Al3Mn (Pm-3m) was studied in r²SCAN, where its E_f equals -0.19 eV/atom. In experiments on Al3Mn (phase not stated), the formation enthalpy is -15.3 kcal/mol (298 K).
Within r2SCAN with HSE06 band edges, Ba on the La site (Ba_{La}) in La3Ba4F17 (P1) (Wyck. 1a, frac. coords. 0.34 0.21 0.91) (remark: further charges may be stable; Its formation energy is below zero at every Fermi level, so either the crystal takes up this defect in bulk, or a competing phase that would limit it isn't listed) is found to have an unpaired electron count at charge 0 of 1 and an unpaired electron count at charge -1 of 0.00.